Calculations on CaMgP2O7 [P-1] with r²SCAN yield a vibrational free energy F_vib at T = 50 K of 92 meV atom⁻¹, a vibrational free energy F_vib at T = 100 K of 91 meV atom⁻¹, a vibrational free energy F_vib at T = 200 K of 84 meV atom⁻¹, a vibrational free energy F_vib at T = 298 K of 71 meV atom⁻¹, a vibrational free energy F_vib at T = 600 K of 0.0 meV atom⁻¹ and a vibrational free energy F_vib at T = 1000 K of -146 meV atom⁻¹.
With r²SCAN, we obtain for Na₂MgB₄N₄H₂₀ [I4₁/a] a density of states effective mass for electrons of 1.3 m₀, a Nc at 300 K of 3.6e+19 per cm³, a ΔE to next CB of 0.71 eV, an effective mass (holes) of 7.0 m₀, a hole density-of-states effective mass of 15 m₀ and an effective density of states for holes at T = 300 K of 1.4e+21 per cm³.
Calculations on the (001) face of La-Ir-Pt-Au compound La₄IrPtAu₂ [P2/m] (terminated by half a layer of Au over 2 La) with r²SCAN yield a workfunction of 3.6 eV.
Calculations on the Pd-Au-Bi compound Pd₂AuBi [Fm3̄m] with r²SCAN yield a R at λ = 450 nm of 52 %, a R at λ = 550 nm of 55 %, a R at λ = 633 nm of 54 % and a R at λ = 650 nm of 53 %.
With r²SCAN+rVV10, we obtain for KLiAgSbSe₄ [I4̄] a computed electronic band gap of 0.9 eV.
With mBEEF, we obtain for Y2AgC [R-3m] a formation energy per atom of -0.4 eV per atom.
Calculations on BiGaCr₂S₆ (bismuth gallium chromium sulfide) [P2₁/m] with r²SCAN yield an elastic modulus c46 of -1.9 GPa.
With r²SCAN+rVV10 with HSE06 band edges, we obtain for N on Si's site in Sr3SiO [Pnma] (in the growth that favours it most) a defect formation energy at mid-gap of 2.08 eV.
Calculations on C₁₃H₁₂Cl₂N₄OPb [P1̄] with r²SCAN+rVV10 yield an average Bader charge of Pb of 1.37 e, an average Bader charge of C of 0.33 e, an average Bader charge of O of -1.24 e, an average Bader charge of N of -1.09 e, an average Bader charge of H of 0.12 e and an average Bader charge of Cl of -0.72 e.
Calculations on RbTl₂VSe₄ (rubidium thallium vanadium selenide) [I4̄2m] with r²SCAN+SOC yield a r²SCAN energy gap with spin-orbit interaction of 1.71 eV.
With HSE, we obtain for TlUO3 [Pm-3m] a computed smallest direct gap of 3.64 eV.
Calculations on CaLuAlO4 [Pnma] with r²SCAN+U ΔSCF, scaled to measurement yield an estimated lowest 4f→5d absorption energy of Ce³⁺ of 3.27 eV.
Calculations on Hᵢ diffusion in zirconia (ZrO₂) (monoclinic, q = -1) with r²SCAN (remark: this method missed its lab check) yield a migration energy barrier Em within the (1 0 0) plane of 1.49 eV.
With r²SCAN+rVV10 with HSE06 band edges, we obtain for pyrite-type PtAs₂(110) on half-Heusler LiAlGe(110) a CBM of PtAs₂ relative to LiAlGe of 0.08 eV.
Calculations on Zr2Se [P63/mmc] (+1.5% biaxial strain in the (11-20) plane) with GFN1-xTB (tight binding) (remark: doubtful: it relaxed to a cell whose proportions differ from the given one's by over 8%) yield a lowest zone-center optical phonon frequency (negative if imaginary) of 26.97 cm^-1.
Calculations on ZrSn2S6 [P-3m1] (on the lattice of ZrSn2Se6) with r²SCAN+D3(BJ) yield an incompressibility of 14 GPa.
Calculations on a film of orthorhombic Pd₂B(010) on orthorhombic Ba₅Sb₄(201), coincidence cell 3 with r²SCAN+rVV10 (remark: this method failed a lab check: work of separation) yield a W_sep of 1.73 J/m2.
Calculations on Mo₃Cr₂MnB₄ (molybdenum chromium manganese boride) [Amm2] with r²SCAN yield a largest on-site spin moment (sphere-integrated) of 2.79 Bohr magnetons.
With HSE, we obtain for In₂GaNAs₂ [P3m1] a lowest zone-center optical phonon frequency (negative if imaginary) of 40.49 cm^-1.
Calculations on a neutral V_Ge center in Hf₂GeAs₃ [P4̄m2] (24-atom host supercell) with r²SCAN yield an average nearest-neighbor outward relaxation at the defect site of -0.039 Å and a greatest distance moved by any host atom of 0.110 Å.
Calculations on CuAu-ordered silver indium selenide [P4̄m2] with PET-MAD-S 1.6 (machine-learned potential) yield a lowest zone-center optical phonon frequency (negative if imaginary) of 33.80 cm^-1, an average κL at 300 K of 1.185 W/m·K, a lattice contribution to the thermal conductivity normal to the c axis at 300 K of 1.282 W/m·K, a lattice thermal conductivity κL along c at 300 K of 0.989 W/m·K and an average κL at 300 K (isotopically pure) of 1.188 W/m·K. As measured, AgInSe2 (I-42d) has a thermal conductivity of 3 W/(m K) (298 K). As measured, AgInSe2 (chalcopyrite, I-42d) has a thermal conductivity of 3 W/(m K) (300 K).
Calculations on K3Na3Bi2 [P-3m1] with r²SCAN+rVV10 yield a fraction of the positive contribution to thermal expansion canceled by modes with negative Grüneisen parameters at 300 K (r2SCAN) of 0.00 % and an adiabatic barocaloric coefficient dT/dp at 300 K from r2SCAN with van der Waals corrections of 24.5 K/GPa.
Calculations on La₁₄CSb₈O₇ [P4bm] with r²SCAN+rVV10 yield a lanthanum 5d occupation number per atom of 1.6, a band center ε_5d − EF of occupied La states of -3.02 eV, a lanthanum 4f occupation number per atom of 0.2, a band center ε_4f − EF of occupied La states of -2.59 eV, a carbon 2p occupation number per atom of 3.0 and a band center ε_2p − EF of occupied C states of -1.11 eV.
Calculations on Na₂CeTiSe₄ (sodium cerium titanium selenide) [P2/m] with r²SCAN yield an E_above_hull of 58 meV atom⁻¹, a crystal binding energy relative to isolated atoms of 4.24 eV per atom and a ρ of 4.58 g/cm³.
Calculations on SrCuTiSe₃ (strontium copper titanium selenide) [Cmcm] with r²SCAN shifted to the HSE06 gap yield a n(0) of 2.87, an optical permittivity ε_opt of 8.22, a n at 589 nm of 3.17, a long-wavelength Δn of 0.434, an optical birefringence at 589 nm of 0.676 and a threshold energy for direct absorption of 1 per micrometer of 1.65 eV.
Calculations on CsLiHgCl4 [P21/m] with r²SCAN+rVV10 yield a Li NQCC (absolute value) of 0.051 MHz and a highest ν_NQR(Li) of 0.026 MHz.
Calculations on LiZnPO₄·H₂O(110) [Pna2₁] (terminated by H over O, half a layer of Li₂H₄, O, O, H and ZnPO₂, from the bulk band edges) with r²SCAN yield an E_vac − E_VBM of 7.0 eV.
With r²SCAN, we obtain for AgCuSc₂Se₄ (silver copper scandium selenide) [I4̄2m] a length of lattice vector a of 6.011 Å, a lattice parameter c of 11.41 Å, a ρ of 4.650 g/cm³, a mean distance to the closest neighbouring atom of 2.496 Å, a minimum first-shell coordination distance d_min of Sc of 2.577 Å and a first-shell Sc bond distance (max.) of 2.577 Å.
With HSE, we obtain for the (110) face of sinhalite (MgAlBO₄) (terminated by BO over 2 O and O, from the bulk band edges) an E_vac − E_VBM of 8.9 eV.
Calculations on interstitial Se in Mg2Cd3Se5 [I-4m2] with r²SCAN+rVV10 with HSE06 band edges yield a number of singly occupied orbitals in the +2 charge state of 0.00, a number of singly occupied orbitals in the +1 charge state of 1 and a number of singly occupied orbitals in the 0 charge state of 0.00.
Calculations on Sr₂AlAsO₆ [Fm3̄m] (+2% axial strain along [111] at fixed cross-section) with r²SCAN+D3(BJ)-ATM yield a low-frequency dielectric constant of 18.
With r²SCAN+rVV10, we obtain for tetragonal ZnSnP₂(101) on tetragonal MgSiAs₂(101), coincidence cell 2 (remark: not checked against measurements) a VBM of ZnSnP₂ relative to MgSiAs₂ of 0.22 eV and a CBM of ZnSnP₂ relative to MgSiAs₂ of 0.07 eV.